Calculated properties

formula & space group & theory & result \\
\hline
CaScPdPt & F-43m & r2SCAN & E_hull 77 meV/atom; cohesive energy (E_coh) 4.89 eV atom⁻¹; electronic density of states at the Fermi level N(E_F) 0.52 per eV per atom; band-structure Sommerfeld coefficient γ_band 4.92 mJ/(mol K²); theoretical density 8.41 g cm⁻³; formation energy per atom including spin-orbit coupling -0.896 eV atom⁻¹ \\
RhNb4 & No. 87 & PBEsol+DMFT & Sommerfeld coefficient γ 8.825 mJ/(mol K²) \\